1. Nb₂Te (C2/m, no. 12): r2SCAN distance to the convex hull 19 meV atom⁻¹, cohesive energy (E_coh) 5.37 eV atom⁻¹, electronic DOS g(EF) 0.51 per eV per atom, unrenormalized Sommerfeld coefficient γ0 3.57 mJ/(mol K²), D_calc 8.28 g/cm³, ΔEf with SOC -0.323 eV atom⁻¹
2. MgNi₆Sb (Pmm2, no. 25): r2SCAN distance to the convex hull 96 meV atom⁻¹, cohesive energy (E_coh) 4.09 eV atom⁻¹, electronic DOS g(EF) 0.67 per eV per atom, unrenormalized Sommerfeld coefficient γ0 12.64 mJ/(mol K²), D_calc 8.49 g/cm³, ΔEf with SOC -0.067 eV atom⁻¹
3. Sr₈Au₂Zn (C2/m, no. 12): r2SCAN distance to the convex hull 85 meV atom⁻¹, cohesive energy (E_coh) 2.34 eV atom⁻¹, electronic DOS g(EF) 0.96 per eV per atom, unrenormalized Sommerfeld coefficient γ0 25.0 mJ/(mol K²), D_calc 4.48 g/cm³, ΔEf with SOC -0.285 eV atom⁻¹
4. ZnSb (P1̄, no. 2): r2SCAN+rVV10 distance to the convex hull 27 meV atom⁻¹, cohesive energy (E_coh) 2.27 eV atom⁻¹, electronic DOS g(EF) 0.07 per eV per atom, unrenormalized Sommerfeld coefficient γ0 0.34 mJ/(mol K²), D_calc 6.05 g/cm³, ΔEf with SOC -0.028 eV atom⁻¹ [measured: ZnSb (Pbca): formation enthalpy -3.6 kcal/mol (298 K); ZnSb (orthorhombic, Pbca): density 6.33 g/cm³ (298 K)]
5. RhZn₂Ge (P6₃/mmc, no. 194): r2SCAN distance to the convex hull 28 meV atom⁻¹, cohesive energy (E_coh) 3.39 eV atom⁻¹, electronic DOS g(EF) 0.19 per eV per atom, unrenormalized Sommerfeld coefficient γ0 1.76 mJ/(mol K²), D_calc 8.39 g/cm³
6. Ca₂Pd₅InAl₂ (P4/mbm, no. 127): r2SCAN distance to the convex hull 64 meV atom⁻¹, cohesive energy (E_coh) 4.19 eV atom⁻¹, electronic DOS g(EF) 0.36 per eV per atom, unrenormalized Sommerfeld coefficient γ0 8.5 mJ/(mol K²), D_calc 7.12 g/cm³
7. RuS (P4/nmm, no. 129): r2SCAN+rVV10 distance to the convex hull 147 meV atom⁻¹, cohesive energy (E_coh) 5.29 eV atom⁻¹, electronic DOS g(EF) 0.29 per eV per atom, unrenormalized Sommerfeld coefficient γ0 1.36 mJ/(mol K²), D_calc 6.17 g/cm³
8. Sc2Ni3Si (P63/mmc): r2SCAN distance to the convex hull 0.0 meV atom⁻¹, cohesive energy (E_coh) 5.18 eV atom⁻¹, electronic DOS g(EF) 0.45 per eV per atom, unrenormalized Sommerfeld coefficient γ0 6.42 mJ/(mol K²), D_calc 5.98 g/cm³
9. ScNi₂IrB (P4/mmm, no. 123): r2SCAN distance to the convex hull 99 meV atom⁻¹, cohesive energy (E_coh) 5.89 eV atom⁻¹, electronic DOS g(EF) 0.41 per eV per atom, unrenormalized Sommerfeld coefficient γ0 4.80 mJ/(mol K²), D_calc 9.68 g/cm³, ΔEf with SOC -0.554 eV atom⁻¹
10. Ti₃TaNi₂ (P4/mmm, no. 123): r2SCAN distance to the convex hull 60 meV atom⁻¹, cohesive energy (E_coh) 5.43 eV atom⁻¹, electronic DOS g(EF) 1.09 per eV per atom, unrenormalized Sommerfeld coefficient γ0 15.36 mJ/(mol K²), D_calc 8.27 g/cm³, ΔEf with SOC -0.219 eV atom⁻¹
11. HfRhCu₄ (F4̄3m, no. 216): r2SCAN distance to the convex hull 16 meV atom⁻¹, cohesive energy (E_coh) 4.87 eV atom⁻¹, electronic DOS g(EF) 0.74 per eV per atom, unrenormalized Sommerfeld coefficient γ0 10.50 mJ/(mol K²), D_calc 11.33 g/cm³, ΔEf with SOC -0.303 eV atom⁻¹
12. Pt₃Bi₂Sb (Cmcm, no. 63): r2SCAN distance to the convex hull 0.0 meV atom⁻¹, cohesive energy (E_coh) 4.36 eV atom⁻¹, electronic DOS g(EF) 0.45 per eV per atom, unrenormalized Sommerfeld coefficient γ0 6.30 mJ/(mol K²), D_calc 13.98 g/cm³, ΔEf with SOC -0.235 eV atom⁻¹
13. Sc5Ga2As (Amm2): r2SCAN distance to the convex hull 0.0 meV atom⁻¹, cohesive energy (E_coh) 4.42 eV atom⁻¹, electronic DOS g(EF) 0.57 per eV per atom, unrenormalized Sommerfeld coefficient γ0 10.80 mJ/(mol K²), D_calc 4.46 g/cm³
14. Y3Rh8Pd (R3m): r2SCAN distance to the convex hull 59 meV atom⁻¹, cohesive energy (E_coh) 5.57 eV atom⁻¹, electronic DOS g(EF) 0.89 per eV per atom, unrenormalized Sommerfeld coefficient γ0 25.2 mJ/(mol K²), D_calc 9.71 g/cm³
15. MnRh2Pt8 (C2/m): r2SCAN distance to the convex hull 24 meV atom⁻¹, cohesive energy (E_coh) 5.60 eV atom⁻¹, electronic DOS g(EF) 1.29 per eV per atom, unrenormalized Sommerfeld coefficient γ0 33.5 mJ/(mol K²), D_calc 18.45 g/cm³, ΔEf with SOC -0.182 eV atom⁻¹
16. CsGdAuTe₃ (Cmcm, no. 63): r2SCAN+rVV10 distance to the convex hull 48 meV atom⁻¹, cohesive energy (E_coh) 3.81 eV atom⁻¹, electronic DOS g(EF) 0.49 per eV per atom, unrenormalized Sommerfeld coefficient γ0 6.96 mJ/(mol K²), D_calc 6.87 g/cm³, ΔEf with SOC -1.083 eV atom⁻¹